First-principles data

Q: What does GGA-PBE give for AlGa3In4N8 [P-4]?
A: The volume of the conventional unit cell is 217.9 Å³ and the number of formula units Z is 1.

Q: What does SG4 give for cubic rhenium(VI) oxide?
A: The unit cell volume (Z = 1) is 53.47 Å³ and the volume per atom is 13.37 Å³.

Q: What does r²SCAN give for Ir5Ru3 [Amm2]?
A: The volume of the unit cell (Z = 2) is 224.4 Å³ and the volume per atom is 14.03 Å³.

Q: What does r2SCAN+rVV10 give for I6Na2Te [C2/m]?
A: The unit cell volume is 695.5 Å³, the number of formula units Z is 2 and the volume per atom is 38.64 Å³.

Q: What does r2SCAN+U give for BaFe(CO3)2 [P-1]?
A: The conventional cell volume (Z = 1) is 126.2 Å³.

Task: estimate the r2SCAN+rVV10 result for NbReTe4 [P-6m2].
Answer: conventional cell volume 159.6 Å³, number of atoms in the cell 6 and volume per atom 26.61 Å³

Task: estimate the MACE-MPA-0 (machine-learned potential) result for Rb2LiLuCl6 [R-3m].
Answer: unit cell volume (hexagonal axes, 60 atoms) 1730 Å³

Q: What does r²SCAN give for Fe3IrZr2 [R-3m]?
A: The conventional cell volume (hexagonal axes, 18 atoms) is 279.4 Å³.

Q: What does PET-OMat-S (machine-learned potential) give for half-Heusler PtSnTi?
A: The unit cell volume is 242.0 Å³ and the number of formula units Z is 4.

Task: estimate the SevenNet-l3i5 (machine-learned potential) result for AgOY [P4/nmm].
Answer: cell volume V 115.7 Å³ and number of atoms in the cell 6

Q: What does r²SCAN give for O3RaTi [P6_3/mmc]?
A: The unit cell volume (Z = 2) is 154.7 Å³.

Task: estimate the r²SCAN result for AlGe [Pmma].
Answer: cell volume V 1557 Å³, number of formula units Z 40 and volume per atom 19.46 Å³